Calculated properties

r²SCAN gives ZnSO₄·H₂O (C2/c, monoclinic) a conventional cell volume (36 atoms) of 354.2 Å³.
r2SCAN+U gives VNbO₄ (C222₁, orthorhombic) a conventional cell volume (Z = 4) of 293.8 Å³.
PBEsol predicts that TlCu₂Sr₂ (R3̄m, rhombohedral) has a conventional cell volume (hexagonal axes, 15 atoms) of 414.4 Å³.
r2SCAN+rVV10 gives PuMnKS₃ (Cmcm, orthorhombic) a conventional cell volume (24 atoms) of 608.9 Å³ and a volume per atom of 25.37 Å³.